First-principles data

Q: What does r²SCAN+rVV10 with HSE06 band edges give for the point defect v_{S} in r-BS (at the defect's most favorable μ limit)?
A: The formation energy at the VBM for charge state +1 is 3.60 eV, the formation energy at the VBM for charge state 0 is 3.97 eV, the formation energy at the VBM for charge state -1 is 5.69 eV, the formation energy at the VBM for charge state -2 is 6.58 eV, the formation energy at the VBM for charge state -3 is 9.97 eV and the formation energy at the VBM for charge state -4 is 13.24 eV.